- monoclinic antimony pentafluoride (SbF5) (C2/c): r2SCAN+rVV10 CV at 50 K 30.6 J/(mol K), CV at 100 K 63.6 J/(mol K), CV at 200 K 100.2 J/(mol K), CV at 298 K 119.4 J/(mol K), CV at 600 K 139.8 J/(mol K), CV at 1000 K 145.8 J/(mol K)
- monoclinic Ti6CuAl3 (P21/m): DFT (r2SCAN) E above hull 53 meV/atom, energy of cohesion 4.57 eV/atom, density of states at the Fermi level 0.56 per eV per atom, γ_bare 13.2 mJ/(mol K²), mass per unit volume 4.48 g/cm³
- rhombohedral LaMg3Ag4 (R-3m): DFT (r2SCAN) E above hull 53 meV/atom, energy of cohesion 2.77 eV/atom, density of states at the Fermi level 0.62 per eV per atom, γ_bare 11.68 mJ/(mol K²), mass per unit volume 6.24 g/cm³
- tetragonal Ta2NbSi2 (P4/mbm), (100) surface plane, t_film = 6.7 Å: PBEsol+DMFT Sommerfeld constant 14.840 mJ/(mol K²)
- Ca6AlSb2 (P-62m): r2SCAN+rVV10 E above hull 30 meV/atom, energy of cohesion 3.27 eV/atom, density of states at the Fermi level 0.34 per eV per atom, γ_bare 7.11 mJ/(mol K²), mass per unit volume 3.02 g/cm³, E_form (SOC) -0.754 eV/atom
- 1T-palladium diselenide (PdSe2): PBEsol+DMFT Sommerfeld constant 3.045 mJ/(mol K²)
- Ag4In5 (C2/m): DFT (r2SCAN) E above hull 74 meV/atom, energy of cohesion 2.60 eV/atom, density of states at the Fermi level 0.34 per eV per atom, γ_bare 7.20 mJ/(mol K²), mass per unit volume 8.40 g/cm³
- Mg2CoAg (P4/mmm): PBEsol+DMFT Sommerfeld constant 8.484 mJ/(mol K²)
- orthorhombic Y3Co3In (Cmcm): DFT (r2SCAN) E above hull 100 meV/atom, energy of cohesion 4.34 eV/atom, density of states at the Fermi level 0.64 per eV per atom, γ_bare 10.64 mJ/(mol K²), mass per unit volume 6.53 g/cm³
- Ni4PdPt3 (I4/mmm): PBEsol+DMFT Sommerfeld constant 63.640 mJ/(mol K²)
- tetragonal ZrNi2Pd (P4/mmm): DFT (r2SCAN) E above hull 74 meV/atom, energy of cohesion 5.28 eV/atom, density of states at the Fermi level 0.36 per eV per atom, γ_bare 3.36 mJ/(mol K²), mass per unit volume 9.38 g/cm³
- Nb12CuAl3 (Pmmm): DFT (r2SCAN) E above hull 49 meV/atom, energy of cohesion 5.89 eV/atom, density of states at the Fermi level 1.17 per eV per atom, γ_bare 44.2 mJ/(mol K²), mass per unit volume 7.59 g/cm³
- orthorhombic Ag3TaTe2Se2 (Cmm2): r2SCAN+rVV10 vibrational contribution to the entropy at 50 K 73.6 J/(mol K), vibrational contribution to the entropy at 100 K 157.6 J/(mol K), vibrational contribution to the entropy at 200 K 276.0 J/(mol K), vibrational contribution to the entropy at 298 K 351.2 J/(mol K), vibrational contribution to the entropy at 600 K 488.0 J/(mol K), vibrational contribution to the entropy at 1000 K 589.6 J/(mol K)
- tetragonal Sr5Zn2In (I4/mcm): DFT (r2SCAN) E above hull 0.0 meV/atom, energy of cohesion 2.06 eV/atom, density of states at the Fermi level 0.62 per eV per atom, γ_bare 11.76 mJ/(mol K²), mass per unit volume 3.83 g/cm³
- rhombohedral RhMg (R-3m): DFT (PBEsol) linear CTE α_avg (300 K) 11.95 ×10⁻⁶ K⁻¹, mode-averaged Grüneisen parameter at T = 300 K 1.768, Cp at 300 K 47.18 J/(mol K), entropy S at T = 298.15 K 60.26 J/(mol K)
- tetragonal WNi2 (I4/mmm): PBEsol+DMFT Sommerfeld constant 4.134 mJ/(mol K²)
- hexagonal Sr2CuZn2P3 (P63/mmc): DFT (r2SCAN) vibrational contribution to the entropy at 50 K 23.2 J/(mol K), vibrational contribution to the entropy at 100 K 84.0 J/(mol K), vibrational contribution to the entropy at 200 K 187.2 J/(mol K), vibrational contribution to the entropy at 298 K 259.2 J/(mol K), vibrational contribution to the entropy at 600 K 393.6 J/(mol K), vibrational contribution to the entropy at 1000 K 494.4 J/(mol K)
- orthorhombic Ag5AuZn2 (Pbam): DFT (r2SCAN) E above hull 24 meV/atom, energy of cohesion 2.64 eV/atom, density of states at the Fermi level 0.24 per eV per atom, γ_bare 4.56 mJ/(mol K²), mass per unit volume 10.91 g/cm³, E_form (SOC) -0.057 eV/atom
- tetragonal LaNi2RuB (P4/mmm): DFT (r2SCAN) E above hull 114 meV/atom, energy of cohesion 5.45 eV/atom, density of states at the Fermi level 0.26 per eV per atom, γ_bare 3.10 mJ/(mol K²), mass per unit volume 8.66 g/cm³
- Fe2PdAl2B2 (Cmmm), (100) surface, 5.8 Å film: PBEsol+DMFT Sommerfeld constant 40.971 mJ/(mol K²)
- Ga3BP4 (P-4m2): DFT (PBEsol) min. optical phonon freq. at Γ (imag. as negative) 89.40 cm^-1, linear CTE α_avg (300 K) 4.833 ×10⁻⁶ K⁻¹, mode-averaged Grüneisen parameter at T = 300 K 0.738, Cp at 300 K 166.24 J/(mol K), entropy S at T = 298.15 K 180.56 J/(mol K)
- tetragonal Fe2NiPt4Cu (P4mm): DFT (r2SCAN) E above hull 64 meV/atom, energy of cohesion 5.33 eV/atom, density of states at the Fermi level 0.64 per eV per atom, γ_bare 12.16 mJ/(mol K²), mass per unit volume 15.47 g/cm³, E_form (SOC) -0.238 eV/atom
- rhombohedral AlB (R-3m): DFT (PBEsol) entropy S at T = 298.15 K 32.80 J/(mol K)
- tetragonal Sc5Co2Ag (I4/mcm): DFT (r2SCAN) E above hull 59 meV/atom, energy of cohesion 4.24 eV/atom, density of states at the Fermi level 0.84 per eV per atom, γ_bare 15.76 mJ/(mol K²), mass per unit volume 4.89 g/cm³